Simulation summary

Q: What does r2SCAN give for hexagonal C2 Ga1 Si1 Ta4 (space group P-6m2, hexagonal)?
A: The spectral width of the indefinite-permittivity range is 0.00 eV and the average imaginary part of the interband relative permittivity (800–2500 nm) is 34.

Q: What does r2SCAN with HSE06 band edges give for interstitial Ca in SrCaSn (space group Pnma) (in the growth that favours it most) (remark: further charges may be stable)?
A: The formation energy at the VBM for charge state +2 is 1.09 eV, the formation energy at the VBM for charge state +1 is 1.73 eV and the formation energy at the VBM for charge state 0 is 2.40 eV.

Task: estimate the r2SCAN result for tetragonal Be1 Te1 (space group P42/mnm, tetragonal) (uniaxial [110] strain of +1%).
Answer: mean atomic volume 23.9 Å^3/atom

Task: estimate the r2SCAN result for monoclinic Au4 Ca3 Cu2 (space group C2/m, monoclinic).
Answer: N(E_F) including spin-orbit coupling 0.34 per eV per atom

Task: estimate the r2SCAN+U result for monoclinic NH4NaMnP2O7·3H2O (space group Cc, monoclinic).
Answer: Θ_CW -8.3 K

Q: What does r2SCAN+U give for monoclinic Cr1 O6 Sn1 Y1 (space group Cc, monoclinic)?
A: The single-crystal elastic constant C46 is -23.5 GPa.

Task: estimate the a dielectric-dependent hybrid+SOC result for Ba0.5Ca0.5SnO3/La0.5Bi0.5ScO3 on BaSnO3(001) (remark: this method failed a lab check: barrier for electrons).
Answer: band offset CBM(second layer) − CBM(first layer) 1.619 eV

Task: estimate the r2SCAN result for Sc3Ru3BP2 (space group P-62m).
Answer: reflectivity at 450 nm 49 %, reflectivity at 550 nm 54 %, reflectivity at 633 nm 56 % and reflectivity at 650 nm 57 %

Q: What does r2SCAN give for N in place of Si at the interface of NiSi(212) on Si(001) (1.69×10¹⁴ per cm²) (remark: another sort of site lies lower; an idealized interface; this method failed its lab check)?
A: The change in n-type Schottky barrier height (doped − undoped) is -0.01 eV.

Task: estimate the r2SCAN+rVV10 with HSE06 band edges result for tetragonal Si3Ge(112) [diamond structure (110)] with an orthorhombic AlGaN2(100) [wurtzite (11-20)] overlayer.
Answer: band offset VBM(film) − VBM(substrate) -2.37 eV and band offset CBM(film) − CBM(substrate) 1.20 eV

Q: What does r2SCAN give for orthorhombic Ca3 Pd1 Sr1 (space group Amm2, orthorhombic)?
A: The Sr 4d PDOS at E_F (states/eV/Sr atom) is 0.79, the Ca 3d PDOS at E_F (states/eV/Ca atom) is 0.53 and the Pd 4d PDOS at E_F (states/eV/Pd atom) is 0.068.

Q: What does r2SCAN give for orthorhombic Au1 Ga3 Ti2 (space group Imm2, orthorhombic)?
A: The single-crystal elastic constant C44 is 68.2 GPa, the single-crystal elastic constant C55 is 51.5 GPa and the single-crystal elastic constant C66 is 71.7 GPa.